Compound; Space group; Theory; Remark; Net moment per formula unit [μB]
bismuth manganese fluoride (Bi11MnF36); C2, No. 5; r2SCAN0; the magnetic order is undecided; 4.00
rubidium lithium cadmium selenide (RbLiCdSe2); I-4m2, No. 119; DFT (r2SCAN); -; 0.00
Sr3In; Pnma; DFT (r2SCAN); the magnetic order is undecided; 1.0
intermetallic La3Co2Al3; C2/m, No. 12; DFT (r2SCAN); -; 0.00
ferberite (FeWO4); -; r2SCAN+rVV10; other calculations of this phase find no net moment; 4.00
rutile-type OsO2; -; r2SCAN+D3; -; 0.00
double perovskite La2CoFeO6; P21/c; DFT (r2SCAN); -; 7.0
barium lead oxide (Ba4PbO6); R-3c, No. 167; DFT (r2SCAN); -; 0.00
Ba10HgPtV6O24; P3, No. 143; r2SCAN+U; -; 0.00
cesium sodium selenide (Cs2NaSe2); I4/mmm, No. 139; DFT (PBE); -; 0.00
titanium tungsten nitride (Ti3WN4); Pm-3m, No. 221; hybrid DFT (HSE06); -; 0.00
strontium actinium scandium oxide (SrAc2Sc2O7); I4/mmm, No. 139; DFT (r2SCAN); -; 0.00
cotunnite-type ZrO2; -; DFT (r2SCAN); -; 0.00
iron phosphide (Fe2P); P-62m, No. 189; revPBE+D3; -; 2.86
L12 NiPt3; Pm-3m; DFT (PBE); "not the ground state; doubtful"; 1.35
Zn4Se3S; P-43m, No. 215; hybrid DFT (HSE06); -; 0.00
intermetallic CrPt2Al; P4/mmm, No. 123; AM05; -; 0.00
K2CdIn7; P-4m2; DFT (r2SCAN); -; 0.00
Pb2FeNbO6; Fm-3m; WC; not the ground state; 4.95
actinium gallium silicide (AcGaSi); P-6m2, No. 187; r2SCAN+rVV10; -; 0.00
thallium magnesium mercury fluoride (Tl2MgHgF6); Fm-3m, No. 225; DFT (r2SCAN); -; 0.00
Li2Tl2GeS4; C222, No. 21; DFT (r2SCAN); -; 0.00
La2B3C2; P2/m, No. 10; DFT (r2SCAN); -; 0.70
SiB10P10; I41md, No. 109; DFT (r2SCAN); -; 0.00
WNiP; P4/nmm; DFT (r2SCAN); -; 0.00
cobalt tin tungsten oxide (CoSnWO6); P42nm, No. 102; r2SCAN+U+rVV10; -; 0.00
Ba2MnF7; C2/c; r2SCAN+U; -; 0.00
scandium magnesium boride (Sc2MgB6); R-3m, No. 166; DFT (r2SCAN); -; 0.00
Eu5Nb4O15; P-3m1; PBE+U; -; 34.99
thallium nickel chloride (TlNiCl3); Pnma, No. 62; r2SCAN+U+rVV10; -; 0.00
V6CN; Pm, No. 6; DFT (r2SCAN); -; 0.00
rock-salt AgF; Fm-3m, No. 225; DFT (r2SCAN); -; 0.00